First-principles data

the RPA on the spins' coupling (on r2SCAN+U's orbitals) gives zinc-blende CoO (F-43m) a FM stabilisation energy in the random-phase approximation (RPA) of -102 meV per magnetic atom and a single-anion-mediated magnetic coupling from the RPA of -12.7 meV.
the RPA on the spins' coupling (on r2SCAN+U's orbitals) gives Cr4Ca3SrO8 (P4/mmm) a FM stabilisation energy in the random-phase approximation (RPA) of -335 meV per magnetic atom.